Simulation summary

compound & space group & theory & absorption of a small sphere in water (400 to 700 nm) [μm²/μm³] & absorption of a small sphere in water (700 to 1350 nm) [μm²/μm³] \\
\hline
LaCuZnGe₂ & I4̄m2 & r2SCAN meta-GGA & 13 & 5.0 \\